## strontium iron nitride SrFeN₂ in P-1
r²SCAN results
magnetic moment: 0.00 μB/formula unit

## strontium iron oxide Sr₄FeO₅ in Immm
r2SCAN+U results
net magnetic moment: 0.00 μB/formula unit

## potassium lithium fluoride KLiF₂ in C2/c
r2SCAN+rVV10 results
magnetic moment per formula unit: 0.00 μB

## CoCu₃Ni intermetallic in Cm
r2SCAN+rVV10 results
remark: another spin order may be lower
total moment μ_tot: 2.32 μB per formula unit